Computed values

Task: estimate the r2SCAN+rVV10 with HSE06 band edges result for trigonal PtS₂(0001) grown on hexagonal MoTe₂(0001), coincidence cell 2.
Answer: valence band discontinuity ΔEv (positive if higher in PtS₂) -0.561 eV and conduction band discontinuity ΔEc (positive if higher in PtS₂) -0.570 eV

Q: What does r2SCAN+rVV10 with HSE06 band edges give for I-42m Cu2ZnGeSe4(101) on P63/mmc WS2(0001)?
A: The valence band discontinuity ΔEv (positive if higher in Cu₂ZnGeSe₄) is -0.28 eV and the conduction band discontinuity ΔEc (positive if higher in Cu₂ZnGeSe₄) is -0.99 eV.

Q: What does r2SCAN+rVV10 with HSE06 band edges give for P-3m1 BaMg2Sb2(10-11) on P42/mmc PtS(110)?
A: The valence band discontinuity ΔEv (positive if higher in BaMg₂Sb₂) is 0.29 eV and the conduction band discontinuity ΔEc (positive if higher in BaMg₂Sb₂) is -0.11 eV.

Q: What does r2SCAN+rVV10 with HSE06 band edges give for orthorhombic Sr₃Sn₂O₇(100) grown on tetragonal ZrO₂(001)?
A: The valence band discontinuity ΔEv (positive if higher in Sr₃Sn₂O₇) is 0.77 eV and the conduction band discontinuity ΔEc (positive if higher in Sr₃Sn₂O₇) is -0.79 eV.

Q: What does r2SCAN+rVV10 with dielectric-dependent hybrid r2SCAN band edges give for I-42d ZnGeAs2(100) on F-43m CuBr(100), fit 2 (remark: not checked against measurements)?
A: The valence band discontinuity ΔEv (positive if higher in ZnGeAs₂) is 0.59 eV and the conduction band discontinuity ΔEc (positive if higher in ZnGeAs₂) is -1.11 eV.

Q: What does r2SCAN+rVV10 with HSE06 band edges give for orthorhombic AlInN₂(100) [wurtzite (11-20)] grown on α-Ge₃N₄(101̄0)?
A: The valence band discontinuity ΔEv (positive if higher in AlInN₂) is 0.414 eV and the conduction band discontinuity ΔEc (positive if higher in AlInN₂) is -0.894 eV.

Q: What does r2SCAN+rVV10 with HSE06 band edges give for perovskite LaLuO₃(001) grown on orthorhombic LaYO₃(001), coincidence cell 3?
A: The valence band discontinuity ΔEv (positive if higher in LaLuO₃) is 0.000223 eV and the conduction band discontinuity ΔEc (positive if higher in LaLuO₃) is 0.200 eV.

Q: What does r2SCAN+rVV10 with HSE06 band edges give for rhombohedral Ba₂NF(101̄4) grown on cubic ZnSe(100)?
A: The valence band discontinuity ΔEv (positive if higher in Ba₂NF) is 1.27 eV and the conduction band discontinuity ΔEc (positive if higher in Ba₂NF) is 0.767 eV.